Calculated properties

When MgCr3VS8 in No. 160 is calculated with r2SCAN meta-GGA, the distance to the convex hull is 42 meV/atom, the cohesion energy is 4.19 eV atom⁻¹ and the mass per unit volume is 3.31 g/cc. We ran r2SCAN+U on ZrV2O6 in No. 8 and found that its distance to the convex hull is 63 meV/atom and its mass per unit volume is 4.72 g/cc. When K2La2O(BO3)2 in No. 14 is calculated with r2SCAN meta-GGA, the distance to the convex hull is 0.0 meV/atom, the cohesion energy is 6.22 eV atom⁻¹ and the mass per unit volume is 4.41 g/cc. We ran r2SCAN meta-GGA on LiMnNp2O8 in No. 65 and found that its distance to the convex hull is 82 meV/atom, its cohesion energy is 5.72 eV atom⁻¹, its mass per unit volume is 7.63 g/cc and its energy of formation including the spin-orbit interaction is -2.738 eV atom⁻¹. We ran r2SCAN+rVV10 on C5H6BrNO4S in P21/c and found that its distance to the convex hull is 467 meV/atom, its cohesion energy is 4.33 eV atom⁻¹ and its mass per unit volume is 2.11 g/cc. When Mg(NO3)2·2H2O in No. 14 is calculated with r2SCAN+rVV10, the distance to the convex hull is 0.0 meV/atom, the cohesion energy is 3.95 eV atom⁻¹ and the mass per unit volume is 2.16 g/cc. In experiments on it, the density is 2.0256 g/cm³ (298 K). We ran r2SCAN+U+rVV10 on Cs6ZnCoO5 in No. 8 and found that its distance to the convex hull is 8 meV/atom and its mass per unit volume is 5.15 g/cc. When Li2ThAs2 in P-3m1 is calculated with r2SCAN meta-GGA, the distance to the convex hull is 0.0 meV/atom, the cohesion energy is 4.18 eV atom⁻¹, the mass per unit volume is 5.87 g/cc and the energy of formation including the spin-orbit interaction is -1.211 eV atom⁻¹. When C18H48GeSi4 in No. 146 is calculated with r2SCAN+rVV10, the distance to the convex hull is 61 meV/atom, the cohesion energy is 4.06 eV atom⁻¹ and the mass per unit volume is 1.20 g/cc. We ran r2SCAN meta-GGA on Sr4SnN4 in No. 2 and found that its distance to the convex hull is 30 meV/atom, its cohesion energy is 3.98 eV atom⁻¹, its mass per unit volume is 5.01 g/cc and its energy of formation including the spin-orbit interaction is -0.692 eV atom⁻¹. We ran r2SCAN+U on Na2CuSi4O10 in No. 2 and found that its distance to the convex hull is 2 meV/atom and its mass per unit volume is 2.97 g/cc. As measured, it has a density of 2.9 g/cm³ (litidionite type, triclinic, single crystal). When MgCoP2O7 in P21/c is calculated with r2SCAN+U, the distance to the convex hull is 2 meV/atom and the mass per unit volume is 3.53 g/cc. We ran r2SCAN+rVV10 on In2GaI5 in No. 8 and found that its distance to the convex hull is 85 meV/atom, its cohesion energy is 2.42 eV atom⁻¹, its mass per unit volume is 4.36 g/cc and its energy of formation including the spin-orbit interaction is -0.459 eV atom⁻¹. When ordered K2Sn0.5Ge0.5Se3 in No. 1 is calculated with r2SCAN+rVV10, the distance to the convex hull is 6 meV/atom, the cohesion energy is 3.31 eV atom⁻¹, the mass per unit volume is 3.59 g/cc and the energy of formation including the spin-orbit interaction is -1.024 eV atom⁻¹. We ran r2SCAN+rVV10 on Ce2At3Br3 in P-6 and found that its distance to the convex hull is 12 meV/atom and its mass per unit volume is 6.71 g/cc. We ran r2SCAN meta-GGA on Ti3Au4Sn4 in No. 121 and found that its distance to the convex hull is 0.0 meV/atom, its cohesion energy is 4.06 eV atom⁻¹, its mass per unit volume is 9.42 g/cc and its energy of formation including the spin-orbit interaction is -0.385 eV atom⁻¹.